DFT results

PBE+D3 gives Cs$_{2}$BiSbO$_{4}$ [P1] a conventional cell volume (Z = 3) of 607.0 Å³. PBE+U predicts that cubic PbHfO$_{3}$ [Pm$\bar{3}$m] has a conventional cell volume (Z = 1) of 72.30 Å³. PET-OMat-S (machine-learned potential) gives dhcp Al a unit cell volume of 65.78 Å³ and a number of atoms in the cell of 4. r²SCAN predicts that NbW$_{3}$Mo$_{2}$ [Imma] has a unit-cell volume of 386.6 Å³ and a number of atoms in the cell of 24. PBEsol gives Y$_{2}$MoO$_{2}$ [I4/mmm] (remark: not the ground state) a cell volume V (Z = 2) of 182.5 Å³. PET-OMat-S (machine-learned potential) gives Cu$_{2}$HgSiSe$_{2}$Te$_{2}$ [Fmm2] a unit cell volume of 831.4 Å³ and a number of atoms in the cell of 32. GFN1-xTB (tight binding) predicts that Ti$_{8}$Al$_{2}$C$_{3}$N$_{3}$ [P3m1] has a cell volume (16 atoms) of 170.4 Å³. MS2 gives Ta$_{2}$WTi [Fm$\bar{3}$m] a unit cell volume of 267.2 Å³ and a number of atoms in the cell of 16. PBEsol predicts that rhombohedral BaTiO$_{3}$ has a cell volume V (hexagonal axes, 15 atoms) of 190.4 Å³. PET-OMat-S (machine-learned potential) gives Mg$_{2}$Pd [I4/mmm] a conventional cell volume (Z = 2) of 108.5 Å³. r²SCAN gives LiCaSb [Pnma] a volume of the conventional unit cell of 294.8 Å³, a number of formula units Z of 4 and a volume per atom of 24.57 Å³. HSE06 predicts that zinc-blende CdTe has a unit cell volume of 284.0 Å³ and a number of formula units Z of 4.